Calculated properties

Calculations on FeI4 (I-42m, No. 121) with r2SCAN+D3(BJ) yield a conventional cell volume (10 atoms) of 381.7 Å³ and a volume per atom of 38.17 Å³. With r²SCAN, we obtain for BeTi (Pm-3m, No. 221) a unit cell volume of 25.10 Å³, a number of atoms in the cell of 2 and a volume per atom of 12.55 Å³. With MACE-MPA-0+D3(BJ) (machine-learned potential), we obtain for SbAsP2 (P1) a unit-cell volume (Z = 1) of 85.77 Å³ and a volume per atom of 21.44 Å³. With GGA-PBEsol, we obtain for hexagonal gadolinium oxide (P-3m1, No. 164) a unit cell volume of 69.38 Å³ and a number of atoms in the cell of 5. Calculations on Ag3O (P-31m, No. 162) with r²SCAN yield a unit cell volume (Z = 2) of 122.0 Å³. Calculations on AlCo2Hf2 (P4/mbm, No. 127) with r²SCAN yield a cell volume of 159.6 Å³ and a number of atoms in the cell of 10. Calculations on SnFe2S4 (Cmmm, No. 65) with r²SCAN yield a volume of the unit cell of 292.0 Å³ and a number of atoms in the cell of 14. With r2SCAN+U, we obtain for IrNiKF6 (Imma, No. 74) a volume of the unit cell of 535.7 Å³ and a number of atoms in the cell of 36. Calculations on Mn7CaBa16I48 (P-1, No. 2) with r2SCAN+U+rVV10 yield a conventional cell volume (Z = 1) of 2892 Å³. With PET-OMat-S (machine-learned potential), we obtain for CuAuAs (P4/nmm, No. 129) a unit cell volume (6 atoms) of 103.4 Å³. Calculations on Pb6Se2S3 (C2) with PET-OMat-S (machine-learned potential) yield a unit cell volume of 645.6 Å³ and a number of atoms in the cell of 22. Calculations on scandium niobate (Cmmm, No. 65) with MACE-MPA-0 (machine-learned potential) yield a cell volume V (12 atoms) of 147.6 Å³. Calculations on SnPb5S5Te (P3m1, No. 156) with optB88-vdW yield a volume of the conventional unit cell of 362.0 Å³ and a number of atoms in the cell of 12. With GGA-PBEsol, we obtain for VCu2RbS4 (Ama2, No. 40) a unit cell volume of 706.2 Å³, a number of atoms in the cell of 32 and a volume per atom of 22.07 Å³. Calculations on Ta10SeS3 (P4mm, No. 99) with r2SCAN+rVV10 yield a conventional cell volume of 243.3 Å³ and a number of formula units Z of 1. With MACE-MPA-0 (machine-learned potential), we obtain for SrK2SiO4 (I-42m, No. 121) a conventional cell volume (Z = 2) of 283.1 Å³. With GGA-PBEsol, we obtain for PtNiGe (Pm) a conventional cell volume of 122.2 Å³ and a number of formula units Z of 3. With r²SCAN, we obtain for Sn3BaTe2S2 (Pm, No. 6) a conventional cell volume of 248.2 Å³, a number of formula units Z of 1 and a volume per atom of 31.03 Å³. Calculations on Sn4CdZn3Sc4 (Imm2, No. 44) with GGA-PBEsol yield a unit cell volume of 477.8 Å³, a number of formula units Z of 2 and a volume per atom of 19.91 Å³. Calculations on MnMg4O5 (Immm, No. 71) with HSE yield a unit cell volume of 192.4 Å³, a number of formula units Z of 2 and a volume per atom of 9.620 Å³. Calculations on YHfNb2Ge2 (P4mm) with GGA-PBEsol yield a cell volume V of 114.8 Å³ and a number of formula units Z of 1. With r2SCAN+rVV10, we obtain for Li3AlBr6 (R3) a unit cell volume (hexagonal axes) of 684.0 Å³, a number of atoms in the cell of 30 and a volume per atom of 22.80 Å³. Calculations on TaZrHf2O8 (Pmm2, No. 25) with GGA-PBEsol yield a cell volume V of 242.5 Å³, a number of formula units Z of 1 and a volume per atom of 20.21 Å³. With PBEsol+U, we obtain for Pb3ZnS3Te (R3m) a conventional cell volume (hexagonal axes) of 657.2 Å³, a number of atoms in the cell of 24 and a volume per atom of 27.38 Å³. With PET-MAD-S 1.6 (machine-learned potential), we obtain for Ir4Zn3In3 (P2/m) a cell volume (10 atoms) of 176.2 Å³ and a volume per atom of 17.62 Å³. With HSE, we obtain for CaTaO2N (P1) a unit cell volume of 131.7 Å³ and a number of formula units Z of 2. With r²SCAN, we obtain for wurtzite indium phosphide (P63mc, No. 186) a unit cell volume (4 atoms) of 103.0 Å³. Calculations on sodium chromate (Fd-3m, No. 227) with GGA-PBE yield a unit cell volume of 725.8 Å³ and a number of formula units Z of 8. With HSE, we obtain for WMoVS4 (Cm, No. 8) (remark: not the ground state) a unit cell volume (Z = 2) of 231.8 Å³. With r²SCAN, we obtain for Ru2ScY (Fm-3m, No. 225) a cell volume (Z = 4) of 285.4 Å³ and a volume per atom of 17.84 Å³. With GGA-PBEsol, we obtain for MgNaCsO2 (C2/c, No. 15) a unit cell volume (Z = 4) of 332.6 Å³. Calculations on tetragonal γ-lithium aluminate with GGA-PBE yield a volume of the unit cell of 171.8 Å³, a number of atoms in the cell of 16 and a volume per atom of 10.74 Å³.